DFT results

HSE06 gives BaHfAs₂O₈ (space group P3̄m1, trigonal) a cell volume of 196.1 Å³ and a number of atoms in the cell of 12. HSE06 predicts that RhIr2 (space group Pnma) has a cell volume of 166.0 Å³, a number of formula units Z of 4 and a volume per atom of 13.83 Å³. r2SCANh predicts that SrCa₇In₁₆O₃₂ (space group P4̄3m, cubic) has a cell volume of 799.1 Å³ and a number of atoms in the cell of 56. HSE06 gives Rb₂LiAlF₆ (space group P3̄m1, trigonal) a cell volume (10 atoms) of 152.1 Å³. LDA predicts that Ba₂V₄Te₃O₁₈ (space group C2/c, monoclinic) has a cell volume of 1516 Å³ and a number of atoms in the cell of 108. r2SCAN+rVV10 predicts that Cu₂GaAlTe₄ (space group I4̄, tetragonal) has a cell volume of 431.5 Å³ and a number of atoms in the cell of 16. r2SCAN+D3 predicts that beta-K₂CrO₄ has a cell volume of 451.6 Å³ and a number of atoms in the cell of 28. PET-OMat-S+D3(BJ) (machine-learned potential) predicts that BeHg₂Te₃ (space group Cmc2₁, orthorhombic) has a cell volume of 714.6 Å³, a number of formula units Z of 4 and a volume per atom of 29.77 Å³. PBEsol predicts that FeCu3 (space group I4/mmm) has a cell volume of 91.18 Å³ and a number of formula units Z of 2. PBEsol predicts that Ga₂AlAs₂Sb (space group Imm2, orthorhombic) has a cell volume (12 atoms) of 298.5 Å³. PET-OMat-S+D3(BJ) (machine-learned potential) predicts that ordered Sb₂S₁.₅Te₁.₅ (space group C2/m, monoclinic) has a cell volume of 566.6 Å³ and a number of atoms in the cell of 20. PBEsol predicts that W₃GaC₂ (space group P6₃/mmc, hexagonal) has a cell volume (12 atoms) of 146.4 Å³ and a volume per atom of 12.20 Å³. PET-OMat-S (machine-learned potential) predicts that ZrWCrC (space group P6̄m2, hexagonal) has a cell volume (Z = 2) of 110.0 Å³ and a volume per atom of 13.75 Å³. PBE+D3(BJ) predicts that AgPO₂H₂ (space group C2/m, monoclinic) has a cell volume (Z = 4) of 317.2 Å³. r2SCAN gives Pd₂Hg (space group I4/mmm, tetragonal) a cell volume (Z = 2) of 100.1 Å³ and a volume per atom of 16.69 Å³. r2SCAN gives InGa₆N₃As₄ (space group R3m, rhombohedral) a cell volume (hexagonal axes, 42 atoms) of 767.6 Å³ and a volume per atom of 18.28 Å³.